CeP2S6 (P42/m); r²SCAN+rVV10; nearest neighbours (P–S): 2.01 Å; nearest neighbours (Ce–S): 2.77 Å
Y2CmN3 (P-3m1); HSE06 hybrid DFT; computed gap of one spin: 1.61 eV